| crystal | space group | method | remark | result |
|---|---|---|---|---|
| C8H14O12Zn | P-1, triclinic | r2SCAN+rVV10 shifted to the HSE06 gap | - | energy at which direct absorption first reaches 1 per micrometre 4.74 eV; theoretical blueshift of the absorption onset from the bandgap 0.35 eV; energy at which direct absorption first reaches 10 per micrometre 5.16 eV; absorption coefficient at 589 nm from direct transitions 0.00 per μm; theoretical maximum power conversion efficiency of a 0.5 μm thick solar cell from direct absorption 0.0 % |
| PbGaNbO5 | C2/c, monoclinic | r2SCAN shifted to the HSE06 gap | - | energy at which direct absorption first reaches 1 per micrometre 3.74 eV; theoretical blueshift of the absorption onset from the bandgap 0.32 eV; energy at which direct absorption first reaches 10 per micrometre 4.18 eV; absorption coefficient at 589 nm from direct transitions 0.00 per μm; theoretical maximum power conversion efficiency of a 0.5 μm thick solar cell from direct absorption 0.6 % |
| Ca2Mg5Si8O22F2 | C2/m | r2SCAN shifted to the HSE06 gap | - | energy at which direct absorption first reaches 1 per micrometre 7.37 eV; theoretical blueshift of the absorption onset from the bandgap 0.32 eV; energy at which direct absorption first reaches 10 per micrometre 8.72 eV; absorption coefficient at 589 nm from direct transitions 0.00 per μm; theoretical maximum power conversion efficiency of a 0.5 μm thick solar cell from direct absorption 0.0 % |
| CaAl2O(BO3)2 | R32 | r2SCAN shifted to the HSE06 gap | - | energy at which direct absorption first reaches 1 per micrometre 6.82 eV; theoretical blueshift of the absorption onset from the bandgap 0.31 eV; energy at which direct absorption first reaches 10 per micrometre 8.31 eV; absorption coefficient at 589 nm from direct transitions 0.00 per μm; theoretical maximum power conversion efficiency of a 0.5 μm thick solar cell from direct absorption 0.0 % |
| Ca5PoSe4 | I4/m, tetragonal | r2SCAN+rVV10 shifted to the HSE06 gap | - | energy at which direct absorption first reaches 1 per micrometre 3.32 eV; theoretical blueshift of the absorption onset from the bandgap 0.64 eV; energy at which direct absorption first reaches 10 per micrometre 3.84 eV; absorption coefficient at 589 nm from direct transitions 0.00 per μm; theoretical maximum power conversion efficiency of a 0.5 μm thick solar cell from direct absorption 2.0 % |
| RbNaCeCl6 | P-31c, trigonal | r2SCAN+rVV10 shifted to the HSE06 gap | - | energy at which direct absorption first reaches 1 per micrometre 3.48 eV; theoretical blueshift of the absorption onset from the bandgap 0.15 eV; energy at which direct absorption first reaches 10 per micrometre 3.52 eV; absorption coefficient at 589 nm from direct transitions 0.00 per μm; theoretical maximum power conversion efficiency of a 0.5 μm thick solar cell from direct absorption 1.4 % |
| CaAgScCl6 | P-31c | r2SCAN+rVV10 shifted to the HSE06 gap | - | energy at which direct absorption first reaches 1 per micrometre 4.66 eV; theoretical blueshift of the absorption onset from the bandgap 0.23 eV; energy at which direct absorption first reaches 10 per micrometre 4.77 eV; absorption coefficient at 589 nm from direct transitions 0.00 per μm; theoretical maximum power conversion efficiency of a 0.5 μm thick solar cell from direct absorption 0.0 % |
| Ba2EuTaO6 | R-3, rhombohedral | r2SCAN shifted to the HSE06 gap | - | energy at which direct absorption first reaches 1 per micrometre 3.83 eV; theoretical blueshift of the absorption onset from the bandgap 0.15 eV; energy at which direct absorption first reaches 10 per micrometre 3.86 eV; absorption coefficient at 589 nm from direct transitions 0.00 per μm; theoretical maximum power conversion efficiency of a 0.5 μm thick solar cell from direct absorption 0.2 % |
| FeP2TeO8 | P-1, triclinic | r2SCAN+U shifted to the HSE06 gap | - | energy at which direct absorption first reaches 1 per micrometre 3.37 eV; theoretical blueshift of the absorption onset from the bandgap 0.26 eV; energy at which direct absorption first reaches 10 per micrometre 4.96 eV; absorption coefficient at 589 nm from direct transitions 0.00 per μm; theoretical maximum power conversion efficiency of a 0.5 μm thick solar cell from direct absorption 1.3 % |
| NaBaLaBr6 | P-31c, trigonal | r2SCAN+rVV10 shifted to the HSE06 gap | - | energy at which direct absorption first reaches 1 per micrometre 5.72 eV; theoretical blueshift of the absorption onset from the bandgap 0.10 eV; energy at which direct absorption first reaches 10 per micrometre 5.81 eV; absorption coefficient at 589 nm from direct transitions 0.00 per μm; theoretical maximum power conversion efficiency of a 0.5 μm thick solar cell from direct absorption 0.0 % |
| Ba3Sc2O5S | P4/mmm, tetragonal | r2SCAN shifted to the HSE06 gap | - | energy at which direct absorption first reaches 1 per micrometre 4.41 eV; theoretical blueshift of the absorption onset from the bandgap 0.58 eV; energy at which direct absorption first reaches 10 per micrometre 5.01 eV; absorption coefficient at 589 nm from direct transitions 0.00 per μm; theoretical maximum power conversion efficiency of a 0.5 μm thick solar cell from direct absorption 0.0 % |
| InNb(PO4)2 | C2/m, monoclinic | r2SCAN shifted to the HSE06 gap | - | energy at which direct absorption first reaches 1 per micrometre 2.96 eV; theoretical blueshift of the absorption onset from the bandgap 0.23 eV; energy at which direct absorption first reaches 10 per micrometre 4.26 eV; absorption coefficient at 589 nm from direct transitions 0.00 per μm; theoretical maximum power conversion efficiency of a 0.5 μm thick solar cell from direct absorption 5.3 % |
| Ho2(C2O4)(HPO3)2·4H2O | P-1, triclinic | r2SCAN shifted to the HSE06 gap | 4f levels left out | energy at which direct absorption first reaches 1 per micrometre 5.69 eV; theoretical blueshift of the absorption onset from the bandgap 0.08 eV; energy at which direct absorption first reaches 10 per micrometre 6.44 eV; absorption coefficient at 589 nm from direct transitions 0.00 per μm; theoretical maximum power conversion efficiency of a 0.5 μm thick solar cell from direct absorption 0.0 % |
| Mg2(AsO4)F | Cc, monoclinic | r2SCAN shifted to the HSE06 gap | - | energy at which direct absorption first reaches 1 per micrometre 6.26 eV; theoretical blueshift of the absorption onset from the bandgap 0.21 eV; energy at which direct absorption first reaches 10 per micrometre 7.14 eV; absorption coefficient at 589 nm from direct transitions 0.00 per μm; theoretical maximum power conversion efficiency of a 0.5 μm thick solar cell from direct absorption 0.0 % |
| NaBa2Nb5O15 | P4bm | r2SCAN shifted to the HSE06 gap | - | energy at which direct absorption first reaches 1 per micrometre 4.49 eV; theoretical blueshift of the absorption onset from the bandgap 0.46 eV; energy at which direct absorption first reaches 10 per micrometre 4.76 eV; absorption coefficient at 589 nm from direct transitions 0.00 per μm; theoretical maximum power conversion efficiency of a 0.5 μm thick solar cell from direct absorption 0.0 % |
| PbCe2Br8 | C2/m, monoclinic | r2SCAN+rVV10 shifted to the HSE06 gap | - | energy at which direct absorption first reaches 1 per micrometre 4.55 eV; theoretical blueshift of the absorption onset from the bandgap 0.92 eV; energy at which direct absorption first reaches 10 per micrometre 5.74 eV; absorption coefficient at 589 nm from direct transitions 0.00 per μm; theoretical maximum power conversion efficiency of a 0.5 μm thick solar cell from direct absorption 0.1 % |
| smithsonite (zinc(II) carbonate) | R-3c, rhombohedral | r2SCAN shifted to the HSE06 gap | - | energy at which direct absorption first reaches 1 per micrometre 6.85 eV; theoretical blueshift of the absorption onset from the bandgap 1.02 eV; energy at which direct absorption first reaches 10 per micrometre 7.27 eV; absorption coefficient at 589 nm from direct transitions 0.00 per μm; theoretical maximum power conversion efficiency of a 0.5 μm thick solar cell from direct absorption 0.0 % |
| Zn3Mn2Ta6O20 | P1, triclinic | r2SCAN+U shifted to the HSE06 gap | - | energy at which direct absorption first reaches 1 per micrometre 3.71 eV; theoretical blueshift of the absorption onset from the bandgap 0.69 eV; energy at which direct absorption first reaches 10 per micrometre 4.52 eV; absorption coefficient at 589 nm from direct transitions 0.00 per μm; theoretical maximum power conversion efficiency of a 0.5 μm thick solar cell from direct absorption 1.2 % |
| cerium(III) oxychloride (CeOCl) | P4/nmm, tetragonal | r2SCAN+U shifted to the HSE06 gap | - | energy at which direct absorption first reaches 1 per micrometre 3.68 eV; energy at which direct absorption first reaches 10 per micrometre 6.59 eV; absorption coefficient at 589 nm from direct transitions 0.00 per μm |
| C14H7ClN4O5 | P-1, triclinic | r2SCAN+rVV10 shifted to the HSE06 gap | - | energy at which direct absorption first reaches 1 per micrometre 3.25 eV; theoretical blueshift of the absorption onset from the bandgap 0.01 eV; energy at which direct absorption first reaches 10 per micrometre 3.27 eV; absorption coefficient at 589 nm from direct transitions 0.00 per μm; theoretical maximum power conversion efficiency of a 0.5 μm thick solar cell from direct absorption 2.6 % |
| CaY2Si3O10 | P-1 | r2SCAN shifted to the HSE06 gap | - | energy at which direct absorption first reaches 1 per micrometre 7.26 eV; theoretical blueshift of the absorption onset from the bandgap 0.44 eV; energy at which direct absorption first reaches 10 per micrometre 7.87 eV; absorption coefficient at 589 nm from direct transitions 0.00 per μm; theoretical maximum power conversion efficiency of a 0.5 μm thick solar cell from direct absorption 0.0 % |
| CdInVF6 | C2 | r2SCAN+U shifted to the HSE06 gap | - | energy at which direct absorption first reaches 1 per micrometre 3.35 eV; theoretical blueshift of the absorption onset from the bandgap 0.12 eV; energy at which direct absorption first reaches 10 per micrometre 5.24 eV; absorption coefficient at 589 nm from direct transitions 0.00 per μm; theoretical maximum power conversion efficiency of a 0.5 μm thick solar cell from direct absorption 1.4 % |
| K2NiO2 | I4/mmm, tetragonal | r2SCAN+U shifted to the HSE06 gap | - | energy at which direct absorption first reaches 1 per micrometre 4.15 eV; theoretical blueshift of the absorption onset from the bandgap 0.18 eV; energy at which direct absorption first reaches 10 per micrometre 4.69 eV; absorption coefficient at 589 nm from direct transitions 0.00 per μm; theoretical maximum power conversion efficiency of a 0.5 μm thick solar cell from direct absorption 0.0 % |
| BaPbI4 | C2/m | r2SCAN+rVV10 shifted to the HSE06 gap | - | energy at which direct absorption first reaches 1 per micrometre 3.56 eV; theoretical blueshift of the absorption onset from the bandgap 0.20 eV; energy at which direct absorption first reaches 10 per micrometre 4.09 eV; absorption coefficient at 589 nm from direct transitions 0.00 per μm; theoretical maximum power conversion efficiency of a 0.5 μm thick solar cell from direct absorption 0.9 % |
| RbAgBrF | P-6m2, hexagonal | r2SCAN+rVV10 shifted to the HSE06 gap | - | energy at which direct absorption first reaches 1 per micrometre 3.23 eV; theoretical blueshift of the absorption onset from the bandgap 0.43 eV; energy at which direct absorption first reaches 10 per micrometre 4.78 eV; absorption coefficient at 589 nm from direct transitions 0.00 per μm; theoretical maximum power conversion efficiency of a 0.5 μm thick solar cell from direct absorption 2.1 % |
| TlZnInCl6 | P312 | r2SCAN+rVV10 shifted to the HSE06 gap | - | energy at which direct absorption first reaches 1 per micrometre 4.38 eV; theoretical blueshift of the absorption onset from the bandgap 0.16 eV; energy at which direct absorption first reaches 10 per micrometre 4.61 eV; absorption coefficient at 589 nm from direct transitions 0.00 per μm; theoretical maximum power conversion efficiency of a 0.5 μm thick solar cell from direct absorption 0.0 % |
| TbTmAg2O4 | P-3m1, trigonal | r2SCAN shifted to the HSE06 gap | 4f levels left out | energy at which direct absorption first reaches 1 per micrometre 4.66 eV; theoretical blueshift of the absorption onset from the bandgap 0.93 eV; energy at which direct absorption first reaches 10 per micrometre 4.73 eV; absorption coefficient at 589 nm from direct transitions 0.00 per μm; theoretical maximum power conversion efficiency of a 0.5 μm thick solar cell from direct absorption 0.0 % |
| Li3Y2ScS6 | C2/m, monoclinic | r2SCAN shifted to the HSE06 gap | - | energy at which direct absorption first reaches 1 per micrometre 3.80 eV; theoretical blueshift of the absorption onset from the bandgap 1.00 eV; energy at which direct absorption first reaches 10 per micrometre 3.94 eV; absorption coefficient at 589 nm from direct transitions 0.00 per μm; theoretical maximum power conversion efficiency of a 0.5 μm thick solar cell from direct absorption 0.4 % |
| Bi2SnO5 | Pnma, orthorhombic | r2SCAN shifted to the HSE06 gap | - | energy at which direct absorption first reaches 1 per micrometre 3.32 eV; theoretical blueshift of the absorption onset from the bandgap 0.77 eV; energy at which direct absorption first reaches 10 per micrometre 4.17 eV; absorption coefficient at 589 nm from direct transitions 0.00 per μm; theoretical maximum power conversion efficiency of a 0.5 μm thick solar cell from direct absorption 1.6 % |
| C7H10Cl3NO4 | P31 | r2SCAN+rVV10 shifted to the HSE06 gap | - | energy at which direct absorption first reaches 1 per micrometre 5.86 eV; theoretical blueshift of the absorption onset from the bandgap 0.07 eV; energy at which direct absorption first reaches 10 per micrometre 6.28 eV; absorption coefficient at 589 nm from direct transitions 0.00 per μm; theoretical maximum power conversion efficiency of a 0.5 μm thick solar cell from direct absorption 0.0 % |
| LiGa(NH2)4 | P21/c, monoclinic | r2SCAN+rVV10 shifted to the HSE06 gap | - | energy at which direct absorption first reaches 1 per micrometre 4.90 eV; theoretical blueshift of the absorption onset from the bandgap 0.10 eV; energy at which direct absorption first reaches 10 per micrometre 5.95 eV; absorption coefficient at 589 nm from direct transitions 0.00 per μm; theoretical maximum power conversion efficiency of a 0.5 μm thick solar cell from direct absorption 0.0 % |
| SrN2Br2 | C2/m, monoclinic | r2SCAN+rVV10 shifted to the HSE06 gap | - | energy at which direct absorption first reaches 1 per micrometre 6.47 eV; theoretical blueshift of the absorption onset from the bandgap 0.13 eV; energy at which direct absorption first reaches 10 per micrometre 6.79 eV; absorption coefficient at 589 nm from direct transitions 0.00 per μm; theoretical maximum power conversion efficiency of a 0.5 μm thick solar cell from direct absorption 0.0 % |